Computed values

hexagonal CaB₂C₆ [P6/mmm, no. 191]; HSE06; volume of the unit cell 103.2 Å³; number of atoms in the cell 9; volume per atom 11.47 Å³
hexagonal K₂BO₃ [P6₃/mmc, no. 194]; r²SCAN; volume of the unit cell 206.6 Å³; number of atoms in the cell 12; volume per atom 17.22 Å³
Ba4SeSI2 [P2/m]; r2SCAN+rVV10; volume of the unit cell 300.7 Å³; number of formula units Z 1
hexagonal SnNiY [P6̄2m, no. 189]; r²SCAN; volume of the unit cell (9 atoms) 178.6 Å³; volume per atom 19.84 Å³
tetragonal CuMo₄Nb₃ [I4/mmm, no. 139]; HSE06; volume of the unit cell (16 atoms) 254.7 Å³; volume per atom 15.92 Å³
cubic Ta [Im3̄m, no. 229]; PET-OMat-S (machine-learned potential); volume of the unit cell 36.50 Å³; number of atoms in the cell 2
TaTiSi2C4 [P3m1]; r²SCAN; volume of the unit cell (Z = 1) 96.21 Å³
orthorhombic Hf₆BeN₄ [Cmcm, no. 63]; r²SCAN; volume of the unit cell (Z = 4) 581.7 Å³
trigonal Ti₂N [P3̄1m, no. 162]; PET-OMat-S (machine-learned potential); volume of the unit cell 110.7 Å³; number of formula units Z 3
B2 RhAl [Pm-3m]; PBEsol; volume of the unit cell (2 atoms) 26.25 Å³
WNb2Mo3 [Amm2]; r²SCAN; volume of the unit cell (12 atoms) 196.5 Å³; volume per atom 16.38 Å³
monoclinic AgAsS₂; r2SCAN+rVV10; volume of the unit cell 1999 Å³; number of formula units Z 24